Simulation summary

| formula | symmetry | system | theory | remark | result |
|---|---|---|---|---|---|
| Tm<sub>3</sub>B<sub>5</sub>O<sub>12</sub> | Pmna, orthorhombic | O interstitial, in the growth regime where the defect forms most readily | r2SCAN with HSE06 band edges | - | formation energy with Fermi level in mid gap 3.23 eV |
| BaCdScF7 | Cmcm | - | r²SCAN | - | field gradient Vzz (Ba) -6.94 ×10²¹ V/m²; field gradient's asymmetry (Ba) 0.17; quadrupole coupling size (Ba) 39.6 MHz; highest NQR line (Ba) 19.9 MHz; field gradient Vzz (Cd) 4.19 ×10²¹ V/m²; field gradient's asymmetry (Cd) 0.59 |
| Cu<sub>9</sub>SbAs<sub>2</sub>S<sub>12</sub> | I-42m, tetragonal | - | HSE06 | - | computed band gap with spin-orbit coupling 1.08 eV; density 4.50 g/cm³; energy above competing phases 4 meV/atom |
| HfRuTiSi2 | I-4m2 | - | HSE06 | - | elastic constant C33 325.0 GPa; elastic constant C44 70.74 GPa; Poisson's ratio (Hill average) 0.343; longitudinal speed of sound in a polycrystal 5.776 km/s; transverse speed of sound in a polycrystal 2.824 km/s; elastic Debye temperature 377.5 K |
| kesterite Ag<sub>2</sub>ZnSiSe<sub>4</sub> | - | inner-shell 3d electrons of Ag atoms, reference: silver, in space group 225 | r²SCAN | - | binding energy from the valence band top 367.38 eV; binding energy shift -0.92 eV; initial state part of the shift -1.88 eV; screening part of the shift 0.96 eV |
| MnFePtNi9 | P4mm | - | PBEsol | - | computed band gap 0.00 eV |
| gamma-cobalt metavanadate | - | - | r2SCAN+U | - | rms displacement along one axis at 298 K (Co) 0.076 Å; rms displacement along one axis at 298 K (V) 0.068 Å; rms displacement along one axis at 298 K (O) 0.087 Å |
| MgAg<sub>2</sub>Au | P4/mmm, tetragonal | - | r²SCAN | - | field gradient Vzz (Mg) 0.29 ×10²¹ V/m²; field gradient's asymmetry (Mg) 0.00; quadrupole coupling size (Mg) 1.39 MHz; highest NQR line (Mg) 0.416 MHz; field gradient Vzz (Ag) -3.36 ×10²¹ V/m²; field gradient's asymmetry (Ag) 0.67 |
| AuSbTe | P2<sub>1</sub>/c, monoclinic | - | r2SCAN+rVV10 | - | electrons per atom (filled shells, Te 5s) 1.9; band centre from the Fermi level (filled shells, Te 5s) -11.61 eV; electrons per atom (filled shells, Te 5p) 4.3; band centre from the Fermi level (filled shells, Te 5p) -3.12 eV |
| Sr6CaZr(BO3)6 | R-3 | - | r²SCAN | - | rms displacement at 298 K (B, c) 0.081 Å; rms displacement at 298 K (B, perpendicular to c) 0.083 Å; rms displacement at 298 K (O, c) 0.095 Å; rms displacement at 298 K (O, perpendicular to c) 0.104 Å |
| Pb<sub>6</sub>S<sub>5</sub>Se | C2/m, monoclinic | - | HSE06 | doubtful | hole mass (harmonic mean over directions) 0.143 m_e |
| SrScNiAs<sub>2</sub> | I-4m2, tetragonal | - | LDA | - | density of states within about 0.2 eV of the Fermi level 0.663 states/eV per atom |
| Er2Ni2Pb | Cmmm | - | r²SCAN | - | states at Fermi level with spin-orbit coupling 0.56 per eV per atom |
| cubic nickel iodine boracite (Ni<sub>3</sub>B<sub>7</sub>O<sub>13</sub>I) | - | - | r2SCAN+U and HSE06 | signs depend on the cell's orientation | piezoelectric strain coefficient (d14) 36.5 pC/N |
| RbH<sub>2</sub>PO<sub>3</sub> (rubidium dihydrogen phosphite) | P2<sub>1</sub>/c, monoclinic | - | r²SCAN | - | energy above hull 4 meV/atom; cohesive energy 4.22 eV/atom; density 2.75 g/cm³ |
| ScCu<sub>2</sub>Zn<sub>5</sub> | Immm, orthorhombic | - | r²SCAN | - | field gradient Vzz (Sc) 3.25 ×10²¹ V/m²; field gradient's asymmetry (Sc) 0.48; quadrupole coupling size (Sc) 17.3 MHz; highest NQR line (Sc) 3.62 MHz; field gradient Vzz (Cu) 3.27 ×10²¹ V/m²; field gradient's asymmetry (Cu) 0.25 |